Computed values

* LaZr4S8 (R-3m): DFT-r2SCAN cell volume (hexagonal axes) 946.9 Å³, number of formula units Z 3
* Y3Sc2InN6 (P2/m): DFT-r2SCAN cell volume (Z = 1) 159.9 Å³
* Nb4VN5 (P-6m2): DFT-PBEsol cell volume 102.2 Å³, number of atoms in the cell 10
* CaLaGaS4 (P21/m): SevenNet-l3i5 (machine-learned potential) cell volume 334.2 Å³, number of atoms in the cell 14
* wurtzite GaN (P63mc): DFT-r2SCAN cell volume (4 atoms) 45.48 Å³
* HfTiHg (P4/nmm): DFT-PBEsol cell volume (Z = 2) 116.0 Å³
* HfTi2NbSi8 (Pm): DFT-PBEsol cell volume (Z = 1) 175.8 Å³
* Zn3CdS2Te2 (P4/mmm): DFT-PBE cell volume 176.0 Å³, number of formula units Z 1
* EuErRuH6 (F-43m): DFT-r2SCAN cell volume 373.0 Å³, number of atoms in the cell 36, volume per atom 10.36 Å³
* bcc Hf: WC cell volume 42.91 Å³, number of atoms in the cell 2, volume per atom 21.45 Å³
* Ti5BBi3 (P63/mcm): DFT-r2SCAN cell volume 326.7 Å³, number of atoms in the cell 18
* SrAl2TiO6 (R32): MACE-MPA-0+D3(BJ) (machine-learned potential) cell volume (hexagonal axes) 303.9 Å³, number of formula units Z 3
* TaNbC2 (Pmm2): DFT-PBE cell volume 46.51 Å³, number of formula units Z 1, volume per atom 11.63 Å³
* In2Ga2PSbAs2 (Pm): WC cell volume 213.1 Å³, number of formula units Z 1, volume per atom 26.64 Å³
* Sr2In6Ge (P-3m1): DFT-r2SCAN cell volume 248.8 Å³, number of formula units Z 1
* TiSi5O12 (C2): DFT-r2SCAN cell volume 473.8 Å³, number of atoms in the cell 36
* Ge5S2Se2Te (R3m): DFT-r2SCAN cell volume (hexagonal axes) 705.5 Å³, number of atoms in the cell 30
* Zr2PtCo3Si4 (P-4m2): DFT-r2SCAN cell volume 139.0 Å³, number of atoms in the cell 10
* TaNb3As4Se4 (C2): PET-OMat-S (machine-learned potential) cell volume (24 atoms) 457.9 Å³
* alpha-SrBr2: DFT-r2SCAN cell volume (30 atoms) 977.7 Å³
* RbKAuP (Ama2): DFT-PBEsol cell volume (16 atoms) 461.2 Å³
* LaTa2Ru3 (I4/mmm): DFT-r2SCAN cell volume 432.5 Å³, number of atoms in the cell 24
* ScMoO3 (R3c): r2SCAN+U cell volume (hexagonal axes) 357.0 Å³, number of formula units Z 6
* InGa3Al4Sb8 (C2): DFT-PBEsol cell volume 949.6 Å³, number of atoms in the cell 32
* Ru4IrCu3Al8 (Amm2): PET-OMat-S (machine-learned potential) cell volume (32 atoms) 431.7 Å³
* CoCuAl2 (P4/mmm): DFT-PBEsol cell volume 48.22 Å³, number of atoms in the cell 4
* Cu2MnZrS4 (Fmm2): DFT-r2SCAN cell volume 649.7 Å³, number of formula units Z 4, volume per atom 20.30 Å³
* Li4AsH (I41/a): AM05 cell volume 359.9 Å³, number of formula units Z 4, volume per atom 15.00 Å³
* Li2Ca (P6/mmm): DFT-PBE cell volume 86.61 Å³, number of atoms in the cell 3
* Ag6Cr2O8BrCl (P4mm): DFT (LDA) cell volume (18 atoms) 267.2 Å³
* Pb5Se4Te (R3m): DFT-r2SCAN cell volume (hexagonal axes) 1187 Å³, number of formula units Z 3
* InAl2P3 (Imm2): DFT-PBE cell volume (Z = 2) 270.1 Å³, volume per atom 22.51 Å³